ZnTiSiO$_5$ (space group Cc, no. 9) was studied in r²SCAN, where its mean Bader charge on zinc atoms equals 1.38 e, its mean Bader charge on titanium atoms equals 2.39 e, its mean Bader charge on silicon atoms equals 3.33 e and its mean Bader charge on oxygen atoms equals -1.42 e.
Within r²SCAN, VSe (space group P6$_3$/mmc, no. 194) (-2.4% isotropic strain within the (0001) plane) (remark: not the ground state) is found to have a perpendicular strain ε$_⊥$ along the (0001) normal of 1.998 %.
Y$_3$Mg$_3$PdAg$_2$ (space group P$\bar{6}$2m, no. 189) was studied in r²SCAN, where its V$_{zz}$ at the Pd nucleus equals 0.45 ×10²¹ V/m², its asymmetry parameter of the electric field gradient at Pd equals 0.00, its magnitude of C$_Q$(Pd) equals 7.23 MHz, its highest-frequency Pd NQR line equals 2.17 MHz, its V$_{zz}$ at the Ag nucleus equals 3.82 ×10²¹ V/m² and its asymmetry parameter of the electric field gradient at Ag equals 0.00.
Within r²SCAN, YCoAl$_3$ (space group Pnma, no. 62) is found to have a V/N of 17 Å^3/atom.
BiCl2F (space group Immm) was studied in r²SCAN+rVV10, where its V$_{zz}$ at the Bi nucleus equals 22.2 ×10²¹ V/m², its asymmetry parameter of the electric field gradient at Bi equals 0.63, its magnitude of C$_Q$(Bi) equals 227 MHz, its highest-frequency Bi NQR line equals 36.5 MHz, its V$_{zz}$ at the Cl nucleus equals -9.37 ×10²¹ V/m² and its asymmetry parameter of the electric field gradient at Cl equals 0.44.
The (114) surface of TiMn2B4 (space group Immm) was studied in r²SCAN, where its surface energy γ equals 3.0 J/m².
Within LDA, Hf$_2$N$_2$Se (space group Immm, no. 71) is found to have a reciprocal of the direction-averaged inverse hole effective mass of 0.271 m0, a Hill-averaged shear modulus G$_H$ of 65.34 GPa, a Hill-averaged Young's modulus of 169.9 GPa, a ΔE relative to P63/mmc of 83.48 meV per atom and a Poisson's ratio (Voigt–Reuss–Hill average) of 0.300.
Within r²SCAN, CsNb(PO$_4$)$_2$ (space group C2/m, no. 12) is found to have a ΔH$_f$ of -2.6 eV/atom.
VSiO$_3$ (space group C2/c, no. 15) was studied in r²SCAN+U, where its energy above hull (E$_{hull}$) equals 19 meV per atom and its mass per unit volume equals 4.01 g/cm3.
Within r²SCAN, NdPt$_4$Hg (space group F$\bar{4}$3m, no. 216) (remark: 4f moments left out) is found to have a net spin moment of 0.0 Bohr magnetons per atom.
MgZrRhAl (space group F-43m) was studied in r²SCAN, where its electron Fröhlich coupling constant equals 0.484, its stabilisation energy of the electron polaron equals 14 meV, its electron effective mass including polaronic renormalisation equals 0.92 m0, its α$_h$ equals 0.516, its binding energy of the hole polaron equals 14 meV and its polaronic hole mass equals 1.2 m0.
Within r²SCAN+rVV10, C$_{28}$H$_{28}$CuN$_{14}$ (space group P$\bar{1}$, no. 2) is found to have an energy above hull (E$_{hull}$) of 245 meV per atom, an E$_{coh}$ per atom of 4.92 eV/atom and a mass per unit volume of 1.57 g/cm3.